Formula	Space group	Case	Functional	Remark	Result
non-crystalline ZrO$_2$	-	substitutional La impurity at the Zr site, site-averaged	HSE06	this method failed its lab check; a learned potential made the glass	(0/−) CTL above the VBM 0.99 eV; (0/−) CTL below the CBM 4.22 eV
β-Si$_3$N$_4$	P6$_3$/m	substitutional P impurity at the N site, Wyckoff position 6h (0.33, 0.3, 0.25)	HSE06	-	(+/0) CTL above the VBM 0.85 eV; (+/0) CTL below the CBM 4.92 eV; (0/2−) CTL above the VBM 5.05 eV; (0/2−) CTL below the CBM 0.72 eV